Simulation summary

When Ni₃CrS₄ (P4̄3m, #215) is calculated with PBEsol+DMFT, the electronic heat capacity coefficient γ is 40.120 mJ/(mol K²).

We ran PBEsol+DMFT on CoFeSrSi₂ (F222, #22) and found that its electronic heat capacity coefficient γ is 9.220 mJ/(mol K²).

When manganese diboride (MnB2) (P6₃/mmc, #194) (keeping the WB₂ lattice) is calculated with PBEsol+DMFT, the electronic heat capacity coefficient γ is 25.209 mJ/(mol K²). Measurements on unstrained MnB2 (P6/mmm) find a Sommerfeld coefficient of 2.799 mJ/(mol K²).

We ran PBEsol+DMFT on RhPt₃ (Cmmm, #65) and found that its electronic heat capacity coefficient γ is 21.896 mJ/(mol K²).

When Ta4V3 (P6/mmm) is calculated with PBEsol+DMFT, the electronic heat capacity coefficient γ is 21.294 mJ/(mol K²).

We ran PBEsol+DMFT on RuSc₆Se₂ (P6̄2m, #189) (P = 6 GPa) and found that its electronic heat capacity coefficient γ is 16.857 mJ/(mol K²).

We ran PBEsol+DMFT on Ta₂NbZrGe₂ (P4mm, #99) and found that its electronic heat capacity coefficient γ is 6.882 mJ/(mol K²).

We ran PBEsol+DMFT on W₅Ti (C2/m, #12) and found that its electronic heat capacity coefficient γ is 6.126 mJ/(mol K²).

When GaNi₆Co (P4/mmm, #123) is calculated with PBEsol+DMFT, the electronic heat capacity coefficient γ is 122.16 mJ/(mol K²).

When Ag₂Au₃Co₃ (Pm, #6) is calculated with PBEsol+DMFT, the electronic heat capacity coefficient γ is 96.08 mJ/(mol K²).

We ran PBEsol+DMFT on ZnCo₂Y₃ (P4/mmm, #123) and found that its electronic heat capacity coefficient γ is 18.084 mJ/(mol K²).

When beta-MoB (Cmcm) (-1.6% uniaxial strain along [010]) is calculated with PBEsol+DMFT, the electronic heat capacity coefficient γ is 2.316 mJ/(mol K²). In the lab, unstrained MoB (phase not stated) shows a Sommerfeld coefficient of 2.32 mJ/(mol K²).

When PdCo3Ni3 (R3m) is calculated with PBEsol+DMFT, the electronic heat capacity coefficient γ is 133.28 mJ/(mol K²).

When Pd₃TeS₃Se₂ (Cm, #8) is calculated with PBEsol+DMFT, the electronic heat capacity coefficient γ is 9.729 mJ/(mol K²).

When a (110) slab of ZnTa₈ (approx. thickness 14 Å, Ti instead of the outermost Ta) is calculated with PBEsol+DMFT, the electronic heat capacity coefficient γ is 49.122 mJ/(mol K²).

When CuNi₅ (P4/mmm, #123) is calculated with PBEsol+DMFT, the electronic heat capacity coefficient γ is 103.98 mJ/(mol K²).

When Sn₂InPd₃ (P4mm, #99) is calculated with PBEsol+DMFT, the electronic heat capacity coefficient γ is 3.636 mJ/(mol K²).

When AuFeSb₄ (P2/m, #10) is calculated with PBEsol+DMFT, the electronic heat capacity coefficient γ is 9.588 mJ/(mol K²).

We ran PBEsol+DMFT on AgTi₂ (I4/mmm, #139) (+1.5% uniaxial strain parallel to [100]) and found that its electronic heat capacity coefficient γ is 4.359 mJ/(mol K²).

When MoTaN₂ (P6̄m2, #187) is calculated with PBEsol+DMFT, the electronic heat capacity coefficient γ is 5.276 mJ/(mol K²).

We ran PBEsol+DMFT on MoNbSe₂Te₂ (P3m1, #156) and found that its electronic heat capacity coefficient γ is 11.478 mJ/(mol K²).

When TiTaNb (I4mm) is calculated with PBEsol+DMFT, the electronic heat capacity coefficient γ is 15.822 mJ/(mol K²).

When a sheet of TaPdNiTe3 (P21/m) (1 layer) is calculated with PBEsol+DMFT, the electronic heat capacity coefficient γ is 3.834 mJ/(mol K²).

We ran PBEsol+DMFT on GaCo₃Sc₂ (R3̄m, #166) (P = 10 GPa) and found that its electronic heat capacity coefficient γ is 17.298 mJ/(mol K²).

When CuCo₇Ta₃Nb (P3m1, #156) (+4.5% shear deformation between [11̄00] and [0001]) is calculated with PBEsol+DMFT, the electronic heat capacity coefficient γ is 63.53 mJ/(mol K²).

When CuMnSc₂Si₄ (Amm2, #38) is calculated with PBEsol+DMFT, the electronic heat capacity coefficient γ is 13.368 mJ/(mol K²).

When Fe₄Ca₄P₄CN₃ (I4mm, #107) is calculated with PBEsol+DMFT, the electronic heat capacity coefficient γ is 12.91 mJ/(mol K²).

We ran PBEsol+DMFT on HfZr2Ti3Al6 (C2/m) and found that its electronic heat capacity coefficient γ is 27.43 mJ/(mol K²).

When Ni₂Pt₃Pd₂ (I4mm, #107) is calculated with PBEsol+DMFT, the electronic heat capacity coefficient γ is 47.852 mJ/(mol K²).

We ran PBEsol+DMFT on NbZrHfN₂ (R3m, #160) and found that its electronic heat capacity coefficient γ is 4.775 mJ/(mol K²).

When the (010) face of W₂Nb (Cmmm, #65) (13.5 Å slab) is calculated with PBEsol+DMFT, the electronic heat capacity coefficient γ is 4.971 mJ/(mol K²).

When the (010) face of Zn₃NiY (P2₁/m, #11) (6.0 Å slab) is calculated with PBEsol+DMFT, the electronic heat capacity coefficient γ is 5.870 mJ/(mol K²).